Calculations on HfTiSn (P-62m) with r2SCAN meta-GGA yield a colour CIELAB (L*) of 72, a colour CIELAB (a*) of 11, a colour CIELAB (b*) of -1 and a colour CIELAB (C*) of 11.

Calculations on face-centered cubic Ir (-0.8% uniaxial strain parallel to [110]) with HSE06 hybrid DFT yield a computed band gap of 0.00 eV. As measured, unstrained Ir (fcc, Fm-3m) has a band gap of 0 eV (a metal, no gap).

Calculations on GeIrS (P2<sub>1</sub>/c, monoclinic) (at 300 kelvin) with r2SCAN meta-GGA yield a cubic forces at classical thermal displacements percent of harmonic of 13, a four phonon percent of heat carrying phonons scattering of 2 and a tunnelling percent of conductivity of 0.00.

With r2SCAN meta-GGA, we obtain for Au<sub>6</sub>PdMg<sub>2</sub> (C2/m, monoclinic) an elastic constant (C44) of 52.7 GPa, an elastic constant (C55) of 32.9 GPa, an elastic constant (C66) of 46.3 GPa, an elastic constant (C15) of -2.0 GPa, an elastic constant (C25) of 6.1 GPa and an elastic constant (C35) of 1.1 GPa.

Calculations on MgCa<sub>2</sub>Te<sub>3</sub> (P-3m1, trigonal) with DFT (PBEsol) yield a bulk modulus of 43 GPa.

With r2SCAN+rVV10, we obtain for Ru<sub>2</sub>HfTe<sub>6</sub> (Pm, monoclinic) a volume of 25.3 Å³ per atom.

Calculations on SnLa<sub>6</sub>Te<sub>5</sub> (C2/m, monoclinic) with r2SCAN+rVV10 yield an elastic constant (C46) of 24.3 GPa.

Calculations on MoSi2-type PdZr<sub>2</sub> (I4/mmm, tetragonal) (sheared by +4.5% between the [110] and [001] axes) with HSE06 hybrid DFT yield a computed band gap of 0.00 eV.

With r2SCAN+U, we obtain for MnNiTl<sub>2</sub>O<sub>6</sub> (R3, rhombohedral) a volume of 11.2 Å³ per atom.

Calculations on Hf<sub>3</sub>Sr<sub>4</sub>O<sub>10</sub> (I4/mmm, tetragonal) with MACE-MPA-0 (machine-learned potential) yield a shear modulus (Hill average) of 84.02 GPa, a Young's modulus (Hill average) of 210.9 GPa, an elastic constant C11 of 295.8 GPa, an elastic constant C12 of 63.62 GPa, an elastic constant C13 of 75.97 GPa and an elastic constant C33 of 270.1 GPa.

With r2SCAN meta-GGA, we obtain for Sn<sub>4</sub>Pd<sub>3</sub>NiBa<sub>2</sub> (P-4m2, tetragonal) a colour CIELAB (L*) of 80, a colour CIELAB (a*) of -4, a colour CIELAB (b*) of 15 and a colour CIELAB (C*) of 15.

With r2SCAN with spin–orbit coupling, we obtain for Sr<sub>6</sub>N<sub>3</sub>I<sub>2</sub>Cl (P-3m1, trigonal) a r2SCAN gap with the coupling of 2.20 eV.

Calculations on Ir<sub>6</sub>MnRe (P-6m2, hexagonal) with r2SCAN meta-GGA yield a largest atomic moment of 3.57 μB, a magnetisation of 0.00 T, a size of the spin polarisation at Fermi level of 0.00 % and a lead of parallel spins over the best other order of -68 meV per magnetic atom.

With r2SCAN meta-GGA, we obtain for Ti<sub>3</sub>ScBi<sub>3</sub>O<sub>12</sub> (Pc, monoclinic) a formation energy of -2.61 eV per atom.

Calculations on Ir<sub>2</sub>FeV (P4/mmm, tetragonal) with r2SCAN meta-GGA yield a reflectance (450 nm) of 65 %, a reflectance (550 nm) of 66 %, a reflectance (633 nm) of 62 % and a reflectance (650 nm) of 62 %.

With r2SCAN meta-GGA, we obtain for Ba4Nb2TeO12 (R3m) (at 300 K) a lattice thermal conductivity (a) of 2.5 W/(m K), a lattice thermal conductivity (b) of 2.5 W/(m K) and a lattice thermal conductivity (c) of 1.9 W/(m K).

Calculations on Hg<sub>2</sub>AgAc<sub>3</sub> (Cmmm, orthorhombic) with r2SCAN meta-GGA yield a nearest neighbours (Ac–Ag) of 3.42 Å and a nearest neighbours (Ac–Hg) of 3.47 Å.

With r2SCAN with spin–orbit coupling, we obtain for hole carriers in BaDy2PdO5 (P4/mbm) a Seebeck coefficient at 900 K (doping 1e+18 per cm³) of 863 μV/K, a Seebeck coefficient at 900 K (doping 1e+19 per cm³) of 664 μV/K, a Seebeck coefficient at 900 K (doping 1e+20 per cm³) of 466 μV/K and a Seebeck coefficient at 900 K (doping 1e+21 per cm³) of 268 μV/K.

With r2SCAN meta-GGA, we obtain for SmAg2Ge2 (I4/mmm) a states at the Fermi level per eV per atom of its element (Sm 5d) of 0.39, a states at the Fermi level per eV per atom of its element (Ag 4d) of 0.042, a states at the Fermi level per eV per atom of its element (Ge 4s) of 0.020 and a states at the Fermi level per eV per atom of its element (Ge 4p) of 0.20.

Calculations on PtBa<sub>4</sub>P (P2/m, monoclinic) ((010)-plane biaxial strain: +1%, cell clamped out of plane) with r2SCAN meta-GGA yield a lowest optical phonon at the zone centre (negative if imaginary) of 46.15 cm⁻¹.

With r2SCAN meta-GGA, we obtain for Zr12TlPbC6Te4 (P-6) a computed band gap of 0.00 eV.

Calculations on Ga<sub>2</sub>Sr<sub>3</sub>O<sub>6</sub> (I4/mmm, tetragonal) (ion: Cu, by: interstitial, directions: 1) with a search for hops corrected in HSE06 (with a learned potential, which alone relaxed some or all structures) yield a migration barrier for interstitial Cu along the easiest path, by HSE06 of 0.355 eV.

With PET-OMat-S (machine-learned potential), we obtain for Sc<sub>2</sub>GeN (P6<sub>3</sub>/mmc, hexagonal) a shear modulus (Hill average) of 75.85 GPa, a Young's modulus (Hill average) of 185.9 GPa, an elastic constant C11 of 206.6 GPa, an elastic constant C12 of 73.31 GPa, an elastic constant C13 of 55.53 GPa and an elastic constant C33 of 234.2 GPa.

With r2SCAN meta-GGA, we obtain for Al<sub>4</sub>Au<sub>2</sub>Y<sub>3</sub> (C2/m, monoclinic) a bulk modulus of 88 GPa.

Calculations on Y5GeSi2 (I4/mcm) with r2SCAN meta-GGA yield a site moments (Ge) of -0.05 μB.

Calculations on the (110) facet of AlGa<sub>2</sub>N<sub>3</sub> (C222<sub>1</sub>, orthorhombic) (slab thickness = 8.5 Å) with HSE06 hybrid DFT yield a surface ionization energy of 6.11 eV.

Calculations on the H<sub>i</sub> defect in In<sub>2</sub>AuAgO<sub>4</sub> (P-6m2, hexagonal) with r2SCAN with HSE06 band edges yield a transition level above valence band (+1/0) of 0.66 eV and a transition level below conduction band (+1/0) of 0.07 eV.

With HSE06 hybrid DFT, we obtain for SbTeAt (C2/m) a computed band gap of 1.05 eV.

Calculations on CrLi<sub>3</sub>H<sub>6</sub> (C2/m, monoclinic) with DFT (PBEsol) yield a shear modulus (Hill average) of 27.96 GPa, a Young's modulus (Hill average) of 68.81 GPa, a largest spin moment on one atom of 2.812 μB, a Poisson's ratio (Hill average) of 0.231, a longitudinal speed of sound in a polycrystal of 7.003 km/s and a transverse speed of sound in a polycrystal of 4.144 km/s.

Calculations on rhombohedral NbKO<sub>3</sub> (R3m, rhombohedral) ((0001)-plane biaxial strain: -1%) with DFT (PBEsol) yield a lowest optical phonon at the zone centre (negative if imaginary) of 174.8 cm⁻¹, a mean electronic relative permittivity of 5.604, a long-wavelength refractive index (mean over directions) of 2.367 and a birefringence (extraordinary less ordinary index) of -0.068. Measurements on unstrained NbKO3 (Amm2) find an electronic permittivity of 4.69 and a refractive index of 2.3. Measurements on unstrained NbKO3 (orthorhombic, Amm2) find a size of the birefringence of 0.1323 (single crystal, at 1064 nm).

Calculations on ordered GeTe<sub>0.5</sub>Se<sub>0.5</sub> (R3m, rhombohedral) with r2SCAN meta-GGA yield a formation energy of -0.14 eV per atom.

Calculations on Al<sub>3</sub>Cu<sub>3</sub>Ti<sub>2</sub> (Pmmm, orthorhombic) with r2SCAN meta-GGA yield a formation energy of -0.27 eV per atom.